Computed values

## TlIF6 (R-3m)
r2SCAN results
ab-plane effective electron mass: 1.2 m_e
c-axis electron effective mass: 1.3 m_e

## tetragonal Al2OSi (I-42d, No. 122), holes in the valence band
HSE06 + SOC results
S at carrier concentration 1e+18 cm⁻³ and T = 900 K: 20 μV K⁻¹
S at carrier concentration 1e+19 cm⁻³ and T = 900 K: 24 μV K⁻¹
S at carrier concentration 1e+20 cm⁻³ and T = 900 K: 64 μV K⁻¹
S at carrier concentration 1e+21 cm⁻³ and T = 900 K: 85 μV K⁻¹